First-principles data

formula  symmetry  functional  electronic part of the specific heat [J/(mol K)]
nevskite (BiSe)  P-3m1  r2SCAN+rVV10  0.2
ortho-II Ba<sub>4</sub>Y<sub>2</sub>Cu<sub>6</sub>O<sub>13</sub>  -  r²SCAN  2
shandite-type Co<sub>3</sub>In<sub>2</sub>S<sub>2</sub>  -  r²SCAN  0.7